Computed values

compound; space group; case; theory; remark; result
orthorhombic C2NiSr; Amm2; -; r²SCAN; -; volume 14.0 Å^3/atom
Li2BaSnO4; I-42m; -; MACE-MPA-0 (machine-learned potential); -; bulk modulus 67 GPa
tetragonal In2Pt3Ti; P4/mmm; -; MACE-MPA-0 (machine-learned potential); "doubtful: it relaxed to a cell whose proportions differ from the given one's by over 8%; without LO-TO splitting"; highest optical phonon frequency at Γ 215 1/cm
hexagonal CoGa5Sc3; P-62m; -; r²SCAN; -; "C11 185 GPa; C12 55.5 GPa; C13 68.5 GPa; C33 184 GPa; C44 91.4 GPa"
hexagonal AuLaSn; P63mc; -; PBEsol; -; wavenumber of the lowest-lying optical phonon at the Brillouin zone centre (negative if imaginary) 56.40 1/cm
Na2Mo2O7; C2/m; (021) surface; r²SCAN; -; surface energy γ 0.30 J m-2
Ca5MgTe6; C2/m; Te vacancy, site 4i at 0.26 0 0.74, in the growth that favours it most; r²SCAN+rVV10 with HSE06 band edges; further charges may be stable; defect formation energy E^f for a mid-gap Fermi level 1.68 eV
monoclinic Ge2O7SrZr(11-1) surface; C2; O-terminated, with O and Zr beneath and, on the other side, O-terminated, with Sr beneath; r²SCAN; -; "mean E_surf 1.33 J m-2; directionally averaged mean tensile surface stress f 1.3 N/m"
orthorhombic CuRb2Sb; Cmcm; -; r²SCAN+rVV10; -; ΔH_f -0.38 eV/atom
Y7CoSe5; Cmc21; -; r²SCAN; -; volume 24.8 Å^3/atom
amorphous Ta2O5–La2O3–HfO2 (82.1 mol% Ta2O5, 6.6 mol% La2O3, 11.3 mol% HfO2); -; -; r²SCAN+rVV10; a learned potential made the glass; "average Hf Born effective charge Z* 5.40 e; average La Born effective charge Z* 4.57 e; average O Born effective charge Z* -2.49 e; average Ta Born effective charge Z* 6.11 e"
AgIn8Bi2; C2/m; -; r²SCAN; -; "Re ε_r at 633 nm wavelength -30; ε_2 at 633 nm 26"